Computed values

LDA run on SnSiO4 in Ima2 finished: volume of the unit cell = 558.2 Å³, number of formula units Z = 4
PBE run on monoclinic Na3CrF6 finished: cell volume (20 atoms) = 258.4 Å³
r²SCAN run on Ba2ZnGa5 in Cmcm finished: volume of the unit cell = 812.8 Å³, number of formula units Z = 4, volume per atom = 25.40 Å³
r²SCAN run on PbZnSiO4 in Pna21 finished: unit cell volume (Z = 8) = 791.8 Å³